First-principles data

1. ferroelectric orthorhombic hafnium dioxide, +1.2% shear, axes [100] and [010]: HSE06+BSE binding energy Eb of the lowest-energy direct exciton 0.583 eV, first bright exciton energy EX 5.673 eV, n(589 nm) with excitonic effects 2.254; vs experimental value: unstrained HfO2 (phase not stated): refractive index 1.95 (infrared)
2. tetragonal K₂CsAsO₄ in I-42m, tetragonal, +1% [110] uniaxial strain, lateral dimensions fixed: HSE06+BSE binding energy Eb of the lowest-energy direct exciton 1.197 eV, n(589 nm) with excitonic effects 1.724
3. tetragonal AlBiLa₂O₆ in I4/m, tetragonal: HSE06+BSE (remark: doubtful) binding energy Eb of the lowest-energy direct exciton 0.514 eV, first bright exciton energy EX 3.139 eV
4. BeZnBr4 in I222: HSE06+BSE binding energy Eb of the lowest-energy direct exciton 0.996 eV, first bright exciton energy EX 4.452 eV, n(589 nm) with excitonic effects 1.934
5. orthorhombic AlBN₂ in Pmc2₁, orthorhombic, at 6 GPa: HSE06+BSE binding energy Eb of the lowest-energy direct exciton 0.405 eV, first bright exciton energy EX 5.804 eV, n(589 nm) with excitonic effects 2.193
6. LaPtAsO6 in P312, on the lattice of LaPtSbO6: G0W0+BSE (remark: doubtful) binding energy Eb of the lowest-energy direct exciton 1.451 eV, n(589 nm) with excitonic effects 2.148
7. Cs2LiInCl6 in Fm-3m: HSE06+BSE binding energy Eb of the lowest-energy direct exciton 0.856 eV, n(589 nm) with excitonic effects 1.897
8. monoclinic ordered Sr₀.₅Ba₀.₅O₂ in C2, monoclinic, using the SrCaO₄ cell parameters: HSE06+BSE binding energy Eb of the lowest-energy direct exciton 1.016 eV, n(589 nm) with excitonic effects 1.926
9. LaH2Br in R-3m, at 4.5 GPa: HSE06+BSE (remark: doubtful) binding energy Eb of the lowest-energy direct exciton 0.476 eV, first bright exciton energy EX 3.290 eV, n(589 nm) with excitonic effects 2.417
10. hexagonal LiO (dilithium peroxide) in P-62m, hexagonal, +3% [1-100] uniaxial strain, lateral dimensions fixed: HSE06+BSE binding energy Eb of the lowest-energy direct exciton 3.285 eV
11. monoclinic Ge₃CO₈ in C2, monoclinic: HSE06+BSE binding energy Eb of the lowest-energy direct exciton 1.467 eV, first bright exciton energy EX 4.549 eV, n(589 nm) with excitonic effects 1.722
12. cubic PdNa₂H₆ in Fm-3m, cubic, uniaxial [001] strain of +3%: HSE06+BSE binding energy Eb of the lowest-energy direct exciton 0.784 eV, first bright exciton energy EX 4.168 eV, n(589 nm) with excitonic effects 2.183